First-principles data

Calculations on C14H13N5O5 [P-1] with r2SCAN+rVV10 yield a volume per atom of 10 A^3/atom.